Computed values

crystal	symmetry	method	result
monoclinic rubidium gold oxide (RbAuO2)	C2/m, monoclinic	hybrid DFT (HSE06)	conventional cell volume (8 atoms) 150.3 Å³
silver subfluoride (Ag2F)	P-3m1, trigonal	PET-OMat-S (machine-learned potential)	conventional cell volume 46.38 Å³; number of formula units Z 1; volume per atom 15.46 Å³